{"formula": "NbBiNa2O6", "sg": "R3", "case": "neutral V_O center", "xc": "r2SCAN", "change of the net moment by a vacancy [μB]": 0.00}
{"formula": "Os (0001)/Sr-terminated orthorhombic perovskite-structured SrHfO3 (101)", "xc": "r²SCAN+rVV10", "remark": "this method failed a lab check: a work of adhesion's change between two substrates", "work of separation [J/m²]": 0.96, "work of adhesion (at most twice the metal's surface energy) [J/m²]": 0.96, "contact angle [degrees]": 137}
{"formula": "BaNpP2O8", "sg": "C2/c", "xc": "r2SCAN", "net moment [μB per atom]": 0.00}
{"formula": "GaSe", "case": "sheet, two layers, turned 180°, Se over Se", "xc": "LDA", "binding energy of the two layers [J/m²]": 0.065}
{"formula": "neodymium oxytelluride (Nd2O2Te)", "sg": "I4/mmm", "case": "n-type carriers", "xc": "HSE06", "Seebeck coefficient at 600 K (doping 1e+18 per cm³) [μV/K]": -749, "Seebeck coefficient at 600 K (doping 1e+19 per cm³) [μV/K]": -550, "Seebeck coefficient at 600 K (doping 1e+20 per cm³) [μV/K]": -351, "Seebeck coefficient at 600 K (doping 1e+21 per cm³) [μV/K]": -143}
{"formula": "cesium orthovanadate (Cs3VO4)", "sg": "Imm2", "xc": "PET-OMat-S (machine-learned potential)", "lowest optical phonon at the zone centre (negative if imaginary) [cm⁻¹]": 20.87}
{"formula": "InMn", "sg": "Pm-3m", "xc": "r2SCAN", "remark": "not the ground state; without LO-TO splitting", "top optical phonon [cm⁻¹]": 173}
{"formula": "gadolinium ditelluride (GdTe2)", "sg": "P4/nmm", "xc": "r2SCAN", "remark": "the magnetic order is undecided", "largest atomic moment [μB]": 7.05, "magnetisation [T]": 0.00, "size of the spin polarisation at Fermi level [%]": 0.00, "lead of parallel spins over the best other order [meV per magnetic atom]": -3}
{"formula": "Rh2PrB2C", "sg": "I4/mmm", "xc": "r2SCAN", "electrons per atom (filled shells, C 2p)": 3.3, "band centre from the Fermi level (filled shells, C 2p) [eV]": -4.07}
{"formula": "scandium trialuminide (ScAl3)", "sg": "P63/mmc", "xc": "r2SCAN", "plasma energy (a) [eV]": 4.1, "plasma energy (c) [eV]": 4.8}
{"formula": "PdBaSe", "sg": "Cmcm", "xc": "r2SCAN", "volume [Å³ per atom]": 27.9}
{"formula": "(10-1) Tl2Ag5In5S12O48 surface", "sg": "P2/m", "xc": "r2SCAN", "surface energy [J/m²]": 0.37}